{"formula": "InAlPSb", "sg": "No. 156", "xc": "PBEsol+D3(BJ)", "D(E) averaged from about 0.2 eV below to about 0.2 eV above E_F [states/eV per atom]": 0.116}
{"formula": "intermetallic Mg₆Rh₂Pd", "sg": "No. 164", "case": "(101̄0) slab, 7.8 Å slab", "xc": "HSE06 hybrid DFT", "D(E) averaged from about 0.2 eV below to about 0.2 eV above E_F [states/eV per atom]": 0.292}
{"formula": "YFeIrSi₂ (yttrium iron iridium silicide)", "sg": "No. 119", "xc": "DFT (PBEsol)", "D(E) averaged from about 0.2 eV below to about 0.2 eV above E_F [states/eV per atom]": 0.465, "modulus of rigidity (Hill average) [GPa]": 100.2, "E_Hill [GPa]": 251.8, "elastic stiffness constant C11 [GPa]": 294.7, "elastic stiffness constant C12 [GPa]": 119.0, "elastic stiffness constant C13 [GPa]": 111.0}
{"formula": "intermetallic Ta₅Mo", "sg": "No. 65", "case": "16 GPa", "xc": "LAK", "D(E) averaged from about 0.2 eV below to about 0.2 eV above E_F [states/eV per atom]": 0.979}
{"formula": "RuPdP (ruthenium palladium phosphide)", "sg": "No. 216", "case": "(110) slab, 5.9 Å slab", "xc": "HSE06 hybrid DFT", "D(E) averaged from about 0.2 eV below to about 0.2 eV above E_F [states/eV per atom]": 0.323}
{"formula": "intermetallic TiNb₅NiPt", "sg": "No. 25", "case": "(100)-plane biaxial strain: -0.75%", "xc": "r2SCAN+SOC", "D(E) averaged from about 0.2 eV below to about 0.2 eV above E_F [states/eV per atom]": 0.758}
{"formula": "Ti₂PtSe₆ (titanium platinum selenide)", "sg": "No. 12", "case": "3 GPa", "xc": "r2SCAN meta-GGA", "D(E) averaged from about 0.2 eV below to about 0.2 eV above E_F [states/eV per atom]": 0.115}
{"formula": "intermetallic Co₄PtNi₃", "sg": "No. 12", "xc": "DFT (PBEsol)", "D(E) averaged from about 0.2 eV below to about 0.2 eV above E_F [states/eV per atom]": 1.151, "spin polarization around the Fermi energy [%]": -69.62, "highest spin moment of any atom [μB]": 1.829}
{"formula": "W3Ag", "sg": "Pm-3m", "xc": "SCAN", "D(E) averaged from about 0.2 eV below to about 0.2 eV above E_F [states/eV per atom]": 0.484, "avg. Fermi velocity v_F [10⁵ m/s]": 7.091}
{"formula": "BaMgAuSi₂ (barium magnesium gold silicide)", "sg": "No. 119", "xc": "DFT (PBEsol)", "D(E) averaged from about 0.2 eV below to about 0.2 eV above E_F [states/eV per atom]": 0.288, "modulus of rigidity (Hill average) [GPa]": 48.69, "E_Hill [GPa]": 119.0, "elastic stiffness constant C11 [GPa]": 124.1, "elastic stiffness constant C12 [GPa]": 37.50, "elastic stiffness constant C13 [GPa]": 47.22}
{"formula": "Hf3VN4", "sg": "P-6m2", "xc": "r2SCAN-L", "D(E) averaged from about 0.2 eV below to about 0.2 eV above E_F [states/eV per atom]": 0.523}
{"formula": "NbW2Mo3", "sg": "Cmmm", "case": "(010) surface, 19.0 Å film", "xc": "r2SCAN+D3(BJ)-ATM", "D(E) averaged from about 0.2 eV below to about 0.2 eV above E_F [states/eV per atom]": 0.792}